First-principles data

compound; symmetry; theory; result
Ga1 La1 Si1; Pmma; r²SCAN; "unit cell volume 135.3 Å³; number of formula units Z 2"
As1 P2 Se6 Tl1; P2_1; HSE; "unit cell volume 585.2 Å³; number of formula units Z 2; volume per atom 29.26 Å³"
hcp hafnium metal; -; vdW-DF3-opt2; unit cell volume (2 atoms) 43.60 Å³
bismuth orthosilicate (Bi4Si3O12); I-43d; r2SCAN+rVV10; unit cell volume (76 atoms) 1075 Å³
Ba2CaAg2S4; C2/m; GGA-PBEsol; "unit cell volume 423.6 Å³; number of formula units Z 2; volume per atom 23.53 Å³"
Nb1 Si4 Ti1; Amm2; GGA-PBEsol; "unit cell volume (12 atoms) 171.2 Å³; volume per atom 14.27 Å³"
Au3 Nb1; P4/mmm; PET-MAD-S 1.6 (machine-learned potential); "unit cell volume (4 atoms) 71.16 Å³; volume per atom 17.79 Å³"
V2NiH6; Immm; r²SCAN; "unit cell volume 113.6 Å³; number of atoms in the cell 18"
chalcopyrite copper indium ditelluride; -; PET-OMAD-S (machine-learned potential); "unit cell volume 475.9 Å³; number of atoms in the cell 16"
Os1 Sb1 Te1; P2_1/c; r²SCAN; unit cell volume (Z = 4) 271.4 Å³
Ba1 Ge2 Pt1 Sn1; I4mm; PET-MAD-S 1.6 (machine-learned potential); "unit cell volume 235.6 Å³; number of atoms in the cell 10"
P4 Sc3 Zr2; C2/m; r2SCAN+rVV10; unit cell volume (Z = 2) 358.9 Å³
Bi3 Cr1 S2 Se6; C2/m; r2SCAN+rVV10; "unit cell volume 600.2 Å³; number of formula units Z 2; volume per atom 25.01 Å³"
V2W; I4/mmm; r²SCAN; "unit cell volume 84.40 Å³; number of formula units Z 2"
Pb2 S1 Se1; Pmm2; DFT-LDA; "unit cell volume 103.4 Å³; number of formula units Z 1"
Nb1 Ru1 Ta1; Fmm2; r²SCAN; "unit cell volume 198.1 Å³; number of atoms in the cell 12"
AuTa; P4/mmm; GGA-PBEsol; unit cell volume (Z = 1) 33.96 Å³
lithium carbodiimide (Li2CN2); I4/mmm; optB88-vdW; "unit cell volume 118.4 Å³; number of formula units Z 2; volume per atom 11.84 Å³"
Ni2 Si2 Y1; P4/nmm; r²SCAN; "unit cell volume 146.5 Å³; number of atoms in the cell 10"
fcc molybdenum; -; GGA-PBEsol; "unit cell volume 62.28 Å³; number of atoms in the cell 4"
rock-salt zinc telluride; -; DFT-LDA; "unit cell volume 174.3 Å³; number of formula units Z 4"
Al2 Bi2 Co2 O9; Pbam; PBE+U; unit cell volume (Z = 2) 364.8 Å³
lead zirconium oxide (PbZrO3); P4mm; r2SCAN+rVV10; "unit cell volume (5 atoms) 72.36 Å³; volume per atom 14.47 Å³"
β-NaFeO2-type magnesium tin nitride; -; r²SCAN; "unit cell volume 222.7 Å³; number of atoms in the cell 16"